First-principles data

cerium tribromide (P63/m, #176) / GGA-PBEsol / magnetic moment 1.0 μB/formula unit
Cs2HfO3 (Pnma, #62) / r²SCAN+rVV10 / magnetic moment 0.00 μB/formula unit
Zr8H9 (F-43m) / r²SCAN / magnetic moment 0.00 μB/formula unit
Co2GaGe (Fm-3m, #225) / r²SCAN / magnetic moment 1.45 μB/formula unit
C5N4 (I-4) / r²SCAN / magnetic moment 0.00 μB/formula unit
W2Mn3Si (P63/mmc) / r²SCAN / magnetic moment 0.00 μB/formula unit
Mg4Ti3O10 (C2) / r²SCAN / magnetic moment 0.00 μB/formula unit
TiHCl2 (C2/m, #12) / r²SCAN+U / magnetic moment 0.00 μB/formula unit
Fe2Ge2O7 (C2/m, #12) / r²SCAN / magnetic moment 0.00 μB/formula unit
Eu3Rh2B2N3 (I4/mmm, #139) / r²SCAN / magnetic moment 19.32 μB/formula unit
Zr5Tl3 (I4/mcm) / r²SCAN / magnetic moment 2.8 μB/formula unit
lithium superoxide (R-3m, #166) / r²SCAN (remark: the magnetic order is undecided) / magnetic moment 0.00 μB/formula unit
GeSi3H2Br2 (Pm, #6) / r²SCAN+rVV10 / magnetic moment 0.00 μB/formula unit
RbV2HTe2 (P4/mmm) / r²SCAN+rVV10 / magnetic moment 0.00 μB/formula unit
CsPbBi (P212121) / r²SCAN / magnetic moment 0.00 μB/formula unit
Ru6CoNi3 (P4mm, #99) / r²SCAN (remark: another spin order may be lower) / magnetic moment 2.37 μB/formula unit